Simulation summary

compound & symmetry & functional & remark & result \\
\hline
rhombohedral GeSnO3 & #160 & vdW-DF-cx & - & unit cell volume (hexagonal axes, 15 atoms) 212.8 Å³ \\
CuZnO2 & R3m & DFT (PBEsol) & - & unit cell volume (hexagonal axes, Z = 3) 137.9 Å³; volume per atom 11.49 Å³ \\
cubic Y4AuAl12 & #229 & r2SCAN meta-GGA & - & unit cell volume 649.7 Å³; number of formula units Z 2 \\
tetragonal Y3Ru2Zn & #123 & DFT (PBEsol) & - & unit cell volume (Z = 1) 119.8 Å³ \\
triclinic InSe3 & #1 & PET-OMat-S+D3(BJ) (machine-learned potential) & - & unit cell volume (Z = 2) 225.2 Å³ \\
trigonal LaZrCo2Ga2 & #164 & HSE06 hybrid DFT & - & unit cell volume (Z = 1) 111.7 Å³ \\
tetragonal La2SnO & #129 & SevenNet-0 (machine-learned potential) & - & unit cell volume (Z = 2) 212.8 Å³ \\
orthorhombic LiCaP7 & #33 & r²SCANh & - & unit cell volume 896.4 Å³; number of atoms in the cell 36 \\
tetragonal CuZn2AlSe4 & #121 & r2SCAN meta-GGA & - & unit cell volume 354.2 Å³; number of formula units Z 2 \\
Sc3NiGa3Ge2 & P-62m & SevenNet-0 (machine-learned potential) & - & unit cell volume (Z = 1) 151.9 Å³ \\
hexagonal CsPo & #194 & r2SCAN meta-GGA & - & unit cell volume 222.7 Å³; number of formula units Z 2; volume per atom 55.68 Å³ \\
rhombohedral SrHfP2 & #160 & r2SCAN meta-GGA & - & unit cell volume (hexagonal axes, 12 atoms) 276.0 Å³ \\
Re3Ni7 & C2/m & revTPSS & - & unit cell volume (20 atoms) 231.6 Å³ \\
orthorhombic Co5Ag3 & #65 & EAM (force field) & - & unit cell volume 217.8 Å³; number of formula units Z 2 \\
trigonal Ga2AlN2P & #156 & MACE-MPA-0 (machine-learned potential) & - & unit cell volume 83.95 Å³; number of formula units Z 1 \\
orthorhombic barium orthothiosilicate & #40 & DFT (PBEsol) & - & unit cell volume 767.3 Å³; number of formula units Z 4 \\
trigonal CV2 & #164 & DFT (PBEsol) & - & unit cell volume (3 atoms) 31.97 Å³ \\
rhombohedral Na9FeMo6O24 & #148 & r²SCAN+U & - & unit cell volume (hexagonal axes) 3605 Å³; number of atoms in the cell 240 \\
cubic CuIn5Se4S4 & #216 & r²SCAN+rVV10 & - & unit cell volume 1310 Å³; number of atoms in the cell 56; volume per atom 23.40 Å³ \\
monoclinic Rh3Pd2PtO6 & #12 & r2SCAN meta-GGA & - & unit cell volume (24 atoms) 287.5 Å³; volume per atom 11.98 Å³ \\
monoclinic NIO5 & #8 & r²SCAN+rVV10 & - & unit cell volume (14 atoms) 241.2 Å³ \\
trigonal Mg2Ni2Sn & #164 & r²SCAN+rVV10 & - & unit cell volume 84.10 Å³; number of atoms in the cell 5 \\
trigonal ordered In0.5Al0.5Sb & #156 & DFT (PBEsol) & - & unit cell volume 127.4 Å³; number of atoms in the cell 4; volume per atom 31.84 Å³ \\
tetragonal Cs2RuClBr5 & #107 & r2SCAN meta-GGA & - & unit cell volume (18 atoms) 619.1 Å³ \\
LiY2OsO6 & P21/c & r2SCAN meta-GGA & - & unit cell volume 227.8 Å³; number of formula units Z 2 \\
orthorhombic Nb3SnC & #63 & DFT (PBEsol) & - & unit cell volume (20 atoms) 318.8 Å³ \\
Ti2SnN & Pmmn & r2SCAN meta-GGA & - & unit cell volume (Z = 2) 121.1 Å³ \\
tetragonal Ru2Co2Cu & #107 & r2SCAN meta-GGA & doubtful & unit cell volume 121.8 Å³; number of formula units Z 2 \\
B3As2Sb & I-4m2 & r2SCAN meta-GGA & - & unit cell volume (Z = 2) 181.7 Å³; volume per atom 15.14 Å³ \\
Pt4Bi7Sb & R3 & MACE-MPA-0 (machine-learned potential) & - & unit cell volume (hexagonal axes) 944.7 Å³; number of atoms in the cell 36 \\
orthorhombic NiGaF5 & #71 & DFT (PBEsol) & - & unit cell volume 176.0 Å³; number of formula units Z 2 \\
BaMg3Te4 & Pm-3m & MACE-MPA-0 (machine-learned potential) & - & unit cell volume 256.6 Å³; number of formula units Z 1 \\